First-principles data

Zr2CdO (space group P63/mmc) by r2SCAN => magnetic moment per formula unit 0.00 μB
cubic Ge7 Mg6 Ni8 Zn8 (space group Fm-3m) by r2SCAN => magnetic moment per formula unit 0.00 μB
rhombohedral Co1 Ir4 Pd3 Sr8 (space group R3m) by HSE06 (remark: another spin order may be lower) => magnetic moment per formula unit 1.92 μB
α-TiNBr (space group Pmmn) by r2SCAN+rVV10 => magnetic moment per formula unit 0.00 μB
Ba2HfSe4 (space group I4/mmm) by r2SCAN => magnetic moment per formula unit 0.00 μB
Y2ScN3 (space group P-3m1) by r2SCAN => magnetic moment per formula unit 0.00 μB
Sr4TiN4 (space group P-43m) by HSEsol => magnetic moment per formula unit 0.00 μB
hexagonal Ti1 Zn2 (space group P6_3/mmc) by r2SCAN => magnetic moment per formula unit 1.42 μB
cubic F6 Hf1 Mg1 (space group Fm-3m) by r2SCAN => magnetic moment per formula unit 0.00 μB
monoclinic As4 S7 (space group C2/m) by r2SCAN+D4 => magnetic moment per formula unit 0.00 μB
tetragonal Co1 Dy1 Ga5 (space group P4/mmm) by HSE06 (remark: other calculations of this phase find no net moment) => magnetic moment per formula unit 5.08 μB
orthorhombic B4 Mg1 Mn1 (space group Cmmm) by r2SCAN => magnetic moment per formula unit 0.00 μB
monoclinic Cu2SiS3 (space group Cc) by HSE06 => magnetic moment per formula unit 0.00 μB
Cu4AuSc5O10 (space group R-3m) by HSE06 => magnetic moment per formula unit 0.00 μB
cubic Cs4 O12 Pu3 Sr1 (space group Im-3m) by r2SCAN => magnetic moment per formula unit 6.0 μB
Ba2MgH6 (space group P-3m1) by r2SCAN => magnetic moment per formula unit 0.00 μB